First-principles data

r²SCAN+rVV10 predicts that Mg₂LaTaO₆ [R3̄] has a calculated band gap Eg of 4.8 eV.

r²SCAN+U predicts that majindeite (Mg₂Mo₃O₈) (300 K) has a frequency ω at which the normalized cumulative κL reaches 50% of 84 cm-1 and a frequency ω at which the normalized cumulative κL reaches 90% of 156 cm-1.

DFT-r2SCAN predicts that Y2Sc2Ga2O [I4/mmm] has a CIELAB lightness L* of 75, an a* coordinate in CIELAB color space of -1, a CIELAB b* of 10 and a C* value in CIELAB color space of 10.

r²SCAN+rVV10 predicts that KOsH₂Br₈ [P1̄] has an in-plane electron effective mass of 12 m0, an electron density-of-states effective mass of 8.3 m0, a conduction band effective density of states Nc at 300 K of 6e+20 cm⁻³, a splitting between the lowest CB and the next like-spin CB of 0.00 eV, a hole mass of 2.4 m0 and an effective mass of holes within the layers of 2.1 m0.

r²SCAN+rVV10 predicts that Tl3Pb2CrSe6 [C2/m] has a DOS at EF with SOC of 0.33 per eV per atom.

r²SCAN+U gives SrMn(CO₃)₂ [P6₃/mmc] a calculated band gap Eg of 3.7 eV.

DFT-r2SCAN predicts that α-Sr₂VO₄(001) surface [I4/mmm] (terminated by O over Sr) has a surface formation energy of 0.7 J/m².

DFT-r2SCAN predicts that Cs₂OsO₂F₄ [I4/mmm] has a Cs quadrupolar asymmetry parameter ηQ of 0.00, a highest Cs NQR frequency of 0.004 MHz, a zz component of the O electric-field-gradient tensor in its principal axis system of -7.96 ×10²¹ V/m² and an O quadrupolar asymmetry parameter ηQ of 0.00.

DFT-r2SCAN gives Ca2Mg2Cu [Cmc21] a per-atom electron population of the occupied Cu(3d) states of 9.9 and a centre of gravity of the occupied Cu 3d states with respect to the Fermi energy of -2.93 eV.

DFT-r2SCAN predicts that CdHg2ZnTeS3 [Amm2] has an average volume per atom of 26 Å³ per atom.

r²SCAN+U predicts that the (100) surface of Ba3Fe2Ge4O14 [C2] (ending in half a plane of BaFe2 over 2 O, from the bulk band edges) has a surface electron affinity of 1.8 eV.

r²SCAN with HSE06 band edges gives interstitial H in GaO [P41212] (in the growth that favours it most) a formation energy E_f of the defect with charge +1 for a Fermi level at the top of the valence band of -0.71 eV and a formation energy E_f of the defect with charge -1 for a Fermi level at the top of the valence band of 4.79 eV.

r²SCAN+U+rVV10 gives NaMn₃Cl₈ [C2/m] a total magnetic moment per atom of 1.2 μ_B/atom.

r²SCAN+U predicts that Li4Fe3GaO8 [R-3m] has a total magnetic moment per atom of 0.0 μ_B/atom.

r²SCAN and HSE06 predicts that AgCuMgF₆ [P3̄1c] has a highest polar longitudinal optical phonon frequency of 500 cm-1.

r²SCAN with HSE06 band edges gives an interstitial Li atom in Bi₁₀O₁₂(SeO₄)₃ [C2] (in equilibrium with the competing phases the host would decompose into) (remark: further charges may be stable) a defect formation energy at mid-gap of 1.06 eV.

DFT-r2SCAN gives V₂PtNi₃ [P4/mmm] a bulk modulus of 234 GPa.

MS1 gives CsInMo₂O₈ [P3̄m1] (uniaxial strain ε = +2.4% along [112̄0]) a calculated Eg^dir of 4.590 eV.

DFT-r2SCAN predicts that LaIrAs₂ [Cmcm] has an imaginary dielectric function ε2 (interband only) at 3 eV of 13 and an imaginary dielectric function ε2 (interband only) at 5 eV of 9.1.

r²SCAN+rVV10 predicts that K3LaNd2Te6 [C2/m] has a conduction-band effective mass along b of 0.45 m0, an electron effective mass along [100] of 0.46 m0 and a conduction-band effective mass normal to the (001) plane of 0.69 m0.

r²SCAN+rVV10 gives a-Ba-Zn-Si-O (cation ratio Ba:Zn:Si = 45:32:23) (remark: a learned potential made the glass) a mass density (ρ) of 4.925 g/cm3, a Young modulus of 52.411 GPa, a mean coordination of the cations of 5.273, an average bond distance of 2.378 angstrom and an energy of formation from the elements of -2.691 eV/atom.

rev-vdW-DF2 predicts that ZrPt₂Se₃Te₃ [P31m] has a calculated Eg^dir of 0.423 eV.

r²SCAN+rVV10 with HSE06 band edges gives a cubic K₂Pt(110)/cubic Cs₂PbCl₆(110) junction a valence band offset (film relative to the substrate) of 2.29 eV and a conduction band offset (film relative to the substrate) of 1.69 eV.

PET-OMat-S+D3(BJ) (machine-learned potential) predicts that AgHSe [Aem2] (+3% equibiaxial strain in (100)) has a minimum optical phonon frequency ω_min at the Γ point (imaginary modes negative) of 48.55 cm-1.

DFT-PBEsol predicts that SrMgTiPt₂ [I4̄m2] has an elastic stiffness coefficient c33 of 149.3 GPa, an elastic stiffness coefficient c44 of 26.70 GPa, a Poisson's ratio from the Hill-averaged bulk and shear moduli of 0.364, a polycrystalline P-wave velocity of 3.889 km/s, a transverse sound velocity vt of the polycrystalline aggregate of 1.799 km/s and an elastic Debye temperature θD of 219.8 K.

HSE12s+SOC predicts that Ag₃CuAl₂ [P3m1] has a calculated band gap Eg of 0.0 eV.

r²SCAN shifted to the HSE06 gap predicts that Na₃Gd(CO₃)₃ [Ama2] has an E_onset (direct absorption, α = 1/μm) of 6.87 eV, a calculated optical absorption onset relative to Eg of 0.11 eV, an E_onset (direct absorption, α = 10/μm) of 8.29 eV, an α_dir(589 nm) of 0.00 per μm and an ideal solar cell efficiency for a 0.5 μm thick absorber with direct absorption only of 0.0 %.

DFT-r2SCAN gives Ta₂Al₄C₅ [R3̄m] a bulk modulus of 223 GPa.

DFT-r2SCAN predicts that titanium monoboride (TiB) [Pnma] (-2.4% equibiaxial strain in (010)) has a distance from Ti to its farthest first-shell neighbor of 2.468 angstrom and an out-of-plane strain ε⊥ for the (010) orientation of 0.699 %.

r²SCAN+U+rVV10 predicts that TlMnInBr₄ [P2₁/m] has an E_f of -1.0 eV/atom.

r²SCAN+rVV10 gives C₁₀H₁₀N₂ [Fdd2] a CBM effective mass of 4.40 m0.

DFT-r2SCAN gives Hf₂ZrNi₄Ge₄ [Immm] a free-carrier plasma energy without interband screening of 2.01 eV, a minimum Drude plasma frequency over polarization directions of 1.21 eV, a lowest-energy plasmon of 18.59 eV, a solar absorptance αs (opaque) of 48 %, a luminous transmittance of a 10 nm thick film of 23 % and a hyperbolic spectral bandwidth Δ(ħω) of 0.00 eV.